Simulation summary

1. (10-11) NaYbS2 surface (R-3m), half a layer of Na termination above S: DFT (r2SCAN) half the trace of the surface stress tensor (tensile positive) 0.2 N/m
2. (001) K2PtTe2 surface (Immm), K termination above PtTe2: r2SCAN+rVV10 half the trace of the surface stress tensor (tensile positive) -0.1 N/m